Compound & Symmetry & Functional & Result \\
\hline
VTa2NbO8 & Pm & PET-OMat-S (machine-learned potential) & unit cell volume (12 atoms) 146.9 Å³; volume per atom 12.24 Å³ \\
cubic perovskite RbCdF$_{3}$ & - & DFT (PBEsol) & conventional cell volume 86.46 Å³; number of formula units Z 1 \\
orthorhombic ThW$_{2}$SiC & Cmcm, no. 63 & DFT (r2SCAN) & unit cell volume 337.6 Å³; number of atoms in the cell 20; volume per atom 16.88 Å³ \\
rhombohedral Dy$_{2}$Ho$_{2}$Ir$_{3}$ & R-3m, no. 166 & DFT (r2SCAN) & cell volume V (hexagonal axes) 460.9 Å³; number of atoms in the cell 21 \\
tetragonal Fe$_{6}$CoSi & P4/mmm, no. 123 & DFT (r2SCAN) & cell volume V 91.28 Å³; number of formula units Z 1 \\
monoclinic PtNi$_{3}$Ge$_{2}$Si$_{2}$ & Pm, no. 6 & DFT (PBEsol) & cell volume V 106.1 Å³; number of atoms in the cell 8 \\
tetragonal Cu$_{2}$S & P4$_{3}$2$_{1}$2, no. 96 & r2SCAN+D4 & unit cell volume 172.1 Å³; number of atoms in the cell 12 \\
rhombohedral MgSc$_{2}$HfO$_{6}$ & R3, no. 146 & vdW-DF2 & cell volume V (hexagonal axes, Z = 3) 367.5 Å³ \\
cubic TiPt$_{12}$In$_{3}$ & Im-3m, no. 229 & DFT (r2SCAN) & unit cell volume 508.5 Å³; number of atoms in the cell 32 \\
trigonal Na$_{2}$TeF$_{6}$ & P312, no. 149 & DFT (LDA) & cell volume (9 atoms) 125.5 Å³; volume per atom 13.94 Å³ \\
trigonal TiSnNbS$_{6}$ & P-31c, no. 163 & r2SCAN+rVV10 & conventional cell volume 380.6 Å³; number of atoms in the cell 18 \\
Ni3Ti-type ZrPd$_{3}$ & - & RPBE & unit cell volume 267.7 Å³; number of atoms in the cell 16 \\